Calculated properties

| crystal | space group | system | functional | result |
|---|---|---|---|---|
| LaAu$_2$Ge$_2$ | #129 | - | DFT (r2SCAN) | Re(ε) at 633 nm 2.0; imaginary part of the relative permittivity at 633 nm 22 |
| SnGe$_2$ | #44 | isolated P impurity | DFT (r2SCAN) | dissolution energy of phosphorus 0.36 eV; ΔH$_{sol}$(P) at saturation 0.47 eV; change in supercell volume due to one P atom 2.0 Å^3; heat of solution at saturation minus that from the element 0.11 eV |